DFT results

Compound & Symmetry & System & experimental value & Functional & Remark & Result \\
\hline
ZrTiSi (zirconium titanium silicide) & P31m & substitutional Ge impurity at the Si site (Ge$_{Si}$) (next to 6 Ti and 3 Zr), 1 in 9 & - & HSE06 & - & density of states within about 0.4 eV of the Fermi level 0.459 states/eV per atom \\
CrN & Pnma & - & - & LDA & - & density of states within about 0.4 eV of the Fermi level 0.671 states/eV per atom \\
CaRuNiSi$_2$ (calcium ruthenium nickel silicide) & I-4m2 & substitutional Na impurity at the Ca site (Na$_{Ca}$), 1 in 5 & - & r²SCAN+SOC & - & density of states within about 0.4 eV of the Fermi level 0.395 states/eV per atom \\
Al$_3$AsGa$_3$N$_5$ & P3m1 & - & - & PBEsol & - & density of states within about 0.4 eV of the Fermi level 0.123 states/eV per atom \\
HgPb$_3$Sn$_2$Te$_6$ (mercury lead tin telluride) & C2/m & - & - & PBEsol & - & density of states within about 0.4 eV of the Fermi level 0.276 states/eV per atom \\
RuIn2 & P4/mmm & - & - & SCAN+rVV10 & - & density of states within about 0.4 eV of the Fermi level 0.446 states/eV per atom \\
Al$_2$CdCu$_4$Te$_8$Zn & Amm2 & - & - & TASK & - & density of states within about 0.4 eV of the Fermi level 0.469 states/eV per atom \\
FeMn$_2$S$_4$ (iron manganese sulfide) & Cm & substitutional Zn impurity at the Mn site (Zn$_{Mn}$) (6-fold site), 1 in 8 & - & PBEsol & doubtful & density of states within about 0.4 eV of the Fermi level 0.672 states/eV per atom; spin polarisation near the Fermi level -4.04 %; net spin moment of the cell 3.42 μB; largest spin moment on one atom 3.340 μB \\
NaMoCl$_6$ (sodium molybdenum chloride) & R-3 & - & - & r2SCAN & - & density of states within about 0.4 eV of the Fermi level 0.412 states/eV per atom; spin polarisation near the Fermi level 98.97 %; largest spin moment on one atom 0.950 μB \\
L12 CrPt3 & Pm-3m & - & ordered moment 2.22 μB (for Cr, 300 K, ordered alloy) & r2SCAN & - & density of states within about 0.4 eV of the Fermi level 1.093 states/eV per atom; spin polarisation near the Fermi level 50.18 %; largest spin moment on one atom 3.183 μB \\
UAsS & P4/nmm & - & ordered moment 1.2 μB (ZrSiS type, for U) & PBEsol & - & density of states within about 0.4 eV of the Fermi level 1.605 states/eV per atom; spin polarisation near the Fermi level 69.05 %; largest spin moment on one atom 1.855 μB \\
NbW3Se5Te3 & P3m1 & -1.5% uniaxial strain along [0001] & - & HSE06 & - & density of states within about 0.4 eV of the Fermi level 0.194 states/eV per atom \\
C$_4$Ge$_3$Si$_7$ & P1 & substitutional B impurity at the C site (B$_{C}$) (site 1 of 4), 1 in 8 & - & HSE06 & - & density of states within about 0.4 eV of the Fermi level 0.071 states/eV per atom \\
TiCoIrAl & P4222 & on the lattice of TiCoNiAl & - & PBEsol & - & density of states within about 0.4 eV of the Fermi level 0.602 states/eV per atom; spin polarisation near the Fermi level 11.51 %; shear modulus (Hill average) 88.92 GPa; Young's modulus (Hill average) 241.8 GPa; elastic constant C11 356.8 GPa; elastic constant C12 230.9 GPa \\
intermetallic Hf$_2$NbRh$_6$Zn$_3$ & Immm & - & - & r2SCAN & - & density of states within about 0.4 eV of the Fermi level 0.420 states/eV per atom; shear modulus (Hill average) 55.69 GPa; Young's modulus (Hill average) 153.4 GPa; highest zone-centre vibration of the computed cell 222.7 cm⁻¹; Poisson's ratio (Hill average) 0.377; longitudinal speed of sound in a polycrystal 4.909 km/s \\
hexagonal CoGeMn & - & substitutional Al impurity at the Ge site (Al$_{Ge}$), 1 in 12 & - & HSE12s & doubtful: the cells may be in different spin or electronic states, so their differences needn't come from the stated change & density of states within about 0.4 eV of the Fermi level 0.278 states/eV per atom; spin polarisation near the Fermi level -8.91 %; net spin moment of the cell 61.61 μB; largest spin moment on one atom 4.092 μB \\
intermetallic CoTl$_2$ & Fddd & - & - & BEEF-vdW & - & density of states within about 0.4 eV of the Fermi level 0.989 states/eV per atom; spin polarisation near the Fermi level -54.45 %; largest spin moment on one atom 1.364 μB \\
VNbWC$_3$ (vanadium niobium tungsten carbide) & I4mm & - & - & r²SCAN+rVV10 & - & density of states within about 0.4 eV of the Fermi level 0.488 states/eV per atom \\
intermetallic ZrPt$_2$Ni & I4/mmm & - & - & BEEF-vdW & - & density of states within about 0.4 eV of the Fermi level 0.750 states/eV per atom \\
NbW$_3$Se$_8$ (niobium tungsten selenide) & Pmm2 & - & - & LDA & - & density of states within about 0.4 eV of the Fermi level 0.296 states/eV per atom \\
FeGaO$_4$ (iron gallium oxide) & I4$_1$md & - & - & PBEsol & - & density of states within about 0.4 eV of the Fermi level 0.337 states/eV per atom; largest spin moment on one atom 1.999 μB \\
MgIr$_2$O$_6$ (magnesium iridium oxide) & P4$_2$/mnm & - & - & r2SCAN & - & density of states within about 0.4 eV of the Fermi level 0.482 states/eV per atom \\
intermetallic LaPtGa$_2$Al$_4$ & P4/mmm & - & - & rMS-RPBEl & - & density of states within about 0.4 eV of the Fermi level 0.215 states/eV per atom \\
CoRuFe16 & C2/m & - & - & HSE12s & - & density of states within about 0.4 eV of the Fermi level 0.516 states/eV per atom \\
NaCd$_4$As$_3$ (sodium cadmium arsenide) & R-3m & substitutional Ga impurity at the Cd site (Ga$_{Cd}$) (4-fold site), 1 in 16 & - & r2SCAN & - & density of states within about 0.4 eV of the Fermi level 0.089 states/eV per atom \\
CdCo$_2$In$_2$MgNi$_2$ & P-4m2 & 1 + 1 superlattice & - & WC & - & density of states within about 0.4 eV of the Fermi level 0.720 states/eV per atom; spin polarisation near the Fermi level -10.72 %; largest spin moment on one atom 0.414 μB \\
CuMnRhSe$_4$ (copper manganese rhodium selenide) & Imma & substitutional Sb impurity at the Se site (Sb$_{Se}$) (next to 1 Cu, 2 Mn and 1 Rh), 1 in 16 & - & PBEsol & not the ground state & density of states within about 0.4 eV of the Fermi level 0.458 states/eV per atom; spin polarisation near the Fermi level -5.84 %; net spin moment of the cell 10.96 μB; largest spin moment on one atom 2.777 μB \\
C$_4$GeSi$_4$Sn & Cm & - & - & GFN1-xTB (tight binding) & - & density of states within about 0.4 eV of the Fermi level 0.143 states/eV per atom \\
Magnéli phase O$_{17}$V$_9$ & - & +1.5% biaxial strain in the (001) plane, other dimensions held & - & r²SCAN-L & doubtful: the cells may differ in a second way, such as a distortion that only some of them made, so their differences needn't come from the stated change & density of states within about 0.4 eV of the Fermi level 0.468 states/eV per atom; largest spin moment on one atom 1.461 μB \\
CaPuO$_4$ (calcium plutonium oxide) & R-3m & - & - & PBEsol+U & doubtful & density of states within about 0.4 eV of the Fermi level 0.044 states/eV per atom; spin polarisation near the Fermi level 99.35 % \\
Pt$_2$S$_2$SeSn & C2/m & - & - & r²SCAN+rVV10 & - & density of states within about 0.4 eV of the Fermi level 0.236 states/eV per atom \\
ScAgGe (scandium silver germanide) & P-6m2 & substitutional Ga impurity at the Ge site (Ga$_{Ge}$), 1 in 12 & - & HSE12s & - & density of states within about 0.4 eV of the Fermi level 0.199 states/eV per atom \\